We ran GGA-PBEsol on Ti4TaS5 (P-6m2) and found that its bulk modulus is 167 GPa.